DFT results

r2SCAN predicts that Ga3Fe2Mn (space group No. 12) has a density of 7.85 g/cm³, an energy above competing phases of 13 meV/atom, a cohesive energy of 3.66 eV/atom and a states at Fermi level of 0.43 per eV per atom.
r2SCAN+rVV10 predicts that Cd2Rb2BrCl5 (space group No. 26) has a density of 3.89 g/cm³, an energy above competing phases of 17 meV/atom and a cohesive energy of 2.97 eV/atom.
r2SCAN+rVV10 predicts that amorphous Ge9Te80Se11 (remark: a learned potential made the glass) has a density of 5.466 g/cm³, a Young's modulus of 18.715 GPa, a mean coordination of 2.357, a mean bond length of 2.732 Å and a formation energy of 0.072 eV/atom.
r2SCAN gives PtRhMnHf (space group No. 119) (remark: elastically unstable) a density of 13.6 g/cm³.
r2SCAN+rVV10 predicts that C15H13Cl4N3Zn (space group No. 44) has a density of 1.69 g/cm³.
r2SCAN predicts that IrSnBr5 (space group No. 62) (ISPIN = 1) has a density of 4.62 g/cm³ and a cohesive energy of 3.03 eV/atom.
r2SCAN+rVV10 predicts that Bi2Te3 (space group No. 42) (remark: elastically unstable) has a density of 7.41 g/cm³. In experiments on Bi2Te3 (R-3m), the density is 7.8587 g/cm³.
r2SCAN predicts that ZrGa2ZnN4 (space group No. 31) (ISPIN = 1) has a density of 5.86 g/cm³ and a cohesive energy of 4.81 eV/atom.
r2SCAN+U predicts that MgCu3Si4O12 (space group No. 26) has a density of 3.66 g/cm³ and an energy above competing phases of 41 meV/atom.
r2SCAN predicts that InRhNi4 (space group No. 156) has a density of 9.73 g/cm³, an energy above competing phases of 205 meV/atom, a cohesive energy of 4.38 eV/atom and a states at Fermi level of 0.79 per eV per atom.
r2SCAN+U gives V2PdMgO6 (space group No. 1) a density of 4.67 g/cm³, an energy above competing phases of 103 meV/atom and a states at Fermi level of 0.07 per eV per atom.
r2SCAN gives GaCo2Nd2 (space group No. 71) a density of 7.79 g/cm³, an energy above competing phases of 85 meV/atom and a states at Fermi level of 0.51 per eV per atom.
r2SCAN+rVV10 predicts that WOsSe5 (space group No. 2) (ISPIN = 1) has a density of 8.51 g/cm³ and a cohesive energy of 4.68 eV/atom.
r2SCAN gives non-crystalline Fe-Co-B (36 at.% Co and 21 at.% B, balance Fe) (remark: a learned potential made the glass) a density of 7.748 g/cm³, a mean coordination of 12.185, a mean bond length of 2.436 Å and a formation energy of 0.002 eV/atom.
r2SCAN gives AuSr3PO2 (space group No. 25) a density of 6.20 g/cm³, an energy above competing phases of 113 meV/atom, a cohesive energy of 4.59 eV/atom and a states at Fermi level of 0.06 per eV per atom.
revTPSS predicts that Ni7B3 (space group No. 186) has a density of 8.33 g/cm³ and a states at Fermi level of 0.50 per eV per atom.